| Compound | Symmetry | System | Method | Remark | Result | experiment |
|---|---|---|---|---|---|---|
| CuNi2I6 | C2/m | sheet, 2 layers | PBE+D3(BJ) | not the ground state | cleavage energy E<sub>cl</sub> 0.30 J/m² | - |
| rubidium palladium carbide Rb<sub>2</sub>PdC<sub>2</sub> | P-3m1 | - | r²SCAN+rVV10 | - | E<sub>f</sub> -0.02 eV/atom | - |
| magnesium gallium germanide MgGa<sub>3</sub>Ge | P4/nmm | compare: mixture | PBE against the same mixture | - | PBE decomposition energy E<sub>d</sub> (compound minus competing-phase mixture) 68 meV atom⁻¹ | - |
| rock-salt LiCl | Fm-3m | - | GLLB-SC | - | calculated electronic band gap 10.62 eV | band gap 9.33 eV |
| Y<sub>2</sub>B<sub>7</sub>C | Pmc2<sub>1</sub> | - | r2SCAN | - | density ρ 4.51 g/cc; energy relative to competing phases 56 meV atom⁻¹; cohesive energy of the solid 6.49 eV/atom; total DOS at the Fermi energy 0.11 per eV per atom | - |
| calcium scandium oxide Ca<sub>2</sub>ScO<sub>3</sub> | C2/m | - | r2SCAN | - | magnetic moment 0.00 μB/atom | - |
| YbAg2 | Imma | - | r2SCAN | - | E<sub>f</sub> -0.30 eV/atom | - |
| defect chalcopyrite Al<sub>2</sub>HgSe<sub>4</sub> | - | - | PBEsol | - | lowest zone-center optical phonon frequency (negative if imaginary) 50.05 cm⁻¹; average κ<sub>L</sub> at 300 K 2.343 W/(m·K); lattice contribution to the thermal conductivity normal to the c axis at 300 K 2.363 W/(m·K); c-axis phonon thermal conductivity κ<sub>ph</sub> at T = 300 K 2.302 W/(m·K); lattice thermal conductivity (κ<sub>xx</sub> + κ<sub>yy</sub> + κ<sub>zz</sub>)/3 at 300 K with one isotope per element 2.364 W/(m·K) | - |
| NiZnSb<sub>2</sub>F<sub>16</sub> | P2<sub>1</sub>/c | - | HSE06 | - | calculated minimum direct band gap 3.17 eV | - |
| rubidium tin sulfide Rb<sub>2</sub>Sn<sub>2</sub>S<sub>5</sub> | Cmcm | - | r²SCAN+rVV10 | - | calculated Kane energy at the minimum direct band gap 0.00 eV | - |
| niobium iron boride NbFeB | P-62m | - | r2SCAN | - | width of the hyperbolic energy window 0.00 eV; CIELAB chroma 1; lightness L* 78; CIELAB a* 0.00; b* value -1; lowest plasma energy ħω_p over all polarisations 1.76 eV | - |
| Ca-doped Ga<sub>22</sub>In<sub>14</sub>N<sub>36</sub> layer with a thickness of 6 nm | - | - | VASP (HSE06 on PBE+U geometries) | - | energy level above the valence-band maximum (VBM) 0.4943 eV; barrier to non-radiative electron capture 0.504 eV; log₁₀ τ<sub>SRH</sub> -4.04 s; log₁₀ η<sub>IQE</sub> (J = 10 A/cm²) 1.90 % | - |
| intermetallic CuAl<sub>2</sub> | P-3m1 | on the lattice of NiAl2 | PBE | doubtful | mean carrier speed at the Fermi energy 9.360 10⁵ m/s | - |
| antiperovskite Ca3SnO | Pm-3m | - | MACE-MPA-0 (machine-learned potential) | - | polycrystalline shear modulus in the Voigt-Reuss-Hill approximation 44.40 GPa; isotropic Young's modulus in the Voigt–Reuss–Hill (VRH) scheme 107.2 GPa; second-order elastic constant C<sub>11</sub> 105.8 GPa; second-order elastic constant C<sub>12</sub> 38.42 GPa; second-order elastic constant C<sub>44</sub> 53.40 GPa; Poisson's ratio (Voigt–Reuss–Hill average) 0.207 | - |
| barium yttrium oxide Ba<sub>3</sub>Y<sub>4</sub>O<sub>9</sub> | R3 | - | r2SCAN | - | magnetic moment 0.00 μB/atom | - |
| SnZnAsP | I2<sub>1</sub>2<sub>1</sub>2<sub>1</sub> | - | r²SCANh | - | magnetic moment 0.00 μB/atom | - |